Simulation summary

Q: What does full matrix elements in PBEsol, on HSE06's bands give for O₃Sn₂ (R3̄)?
A: The μp (full-matrix-element calculation) is 63 cm²/(V s).

Task: estimate the r²SCAN result for In₂La₃Zn (P4/mmm).
Answer: electric field gradient (EFG) Vzz at zinc nuclei 2.43 ×10²¹ V/m², Zn-site field-gradient asymmetry parameter 0.00, Zn quadrupolar coupling constant CQ (absolute value) 7.15 MHz, highest pure quadrupole resonance frequency of zinc 2.15 MHz, electric field gradient (EFG) Vzz at indium nuclei -6.31 ×10²¹ V/m² and In-site field-gradient asymmetry parameter 0.00

Task: estimate the r²SCAN result for ordered Cs₀.₅Na₀.₅BiTi₂O₆ (Amm2) (-1.5% biaxial strain parallel to (001)) (remark: doubtful).
Answer: directional harmonic mean hole mass ⟨1/mh*⟩⁻¹ 1.473 m_e

Q: What does MACE-MPA-0 (machine-learned potential) give for LaNSbZn (R3m)?
A: The lowest optical phonon frequency at Γ (imaginary shown as negative) is 59.95 cm-1.

Q: What does r2SCAN+U give for AsCrO₄ (Cmcm)?
A: The K/μ is 1.67, the P-wave velocity VP is 6.62 km s⁻¹, the sound velocity vT (shear mode) is 3.82 km s⁻¹, the average speed of sound is 4.24 km s⁻¹, the Debye temperature is 566 K and the minimum lattice thermal conductivity is 1.6 W/mK.

Task: estimate the r2SCAN with HSE06 band edges result for a substitutional Ta impurity at the Sr site in cubic O₃SrTi (Pm3̄m) (remark: further charges may be stable; The perfect crystal gains by a distortion that a defect or a carrier set off in another calculation, so it is probably unstable at 0 K, and these numbers are for the undistorted form).
Answer: mean phonon energy ħω for hole capture at q = +2 63 meV and PL band width W(300 K) for hole capture by the +2 state 0.60 eV

Task: estimate the r2SCAN+rVV10 result for HfNp₂S₆Tl₂ (C2/m).
Answer: theoretical E_gap 1.04 eV

Task: estimate the r²SCAN result for Y6RuSe5 (C2/m).
Answer: average Bader volume of Y 16.2 Å³, average Bader volume of Ru 35.3 Å³ and average Bader volume of Se 32.9 Å³